First-principles data

AmRb$_2$P$_4$O$_{12}$ (I-4); DFT-r2SCAN; energy offset ΔE to the next same-spin valence band 0.04 eV
MnCa$_5$O$_6$ (C2/m); r²SCAN+U; energy offset ΔE to the next same-spin valence band 0.01 eV
CsCrW2O8 (P-3m1); r²SCAN+U; energy offset ΔE to the next same-spin valence band 0.05 eV
MoCuRbCl$_6$ (C2); r²SCAN+U+rVV10; energy offset ΔE to the next same-spin valence band 0.02 eV
Cs2TeF7 (C2/c); DFT-r2SCAN; energy offset ΔE to the next same-spin valence band 2.30 eV
CrCl2 (Pnnm); r²SCAN+U; energy offset ΔE to the next same-spin valence band 0.08 eV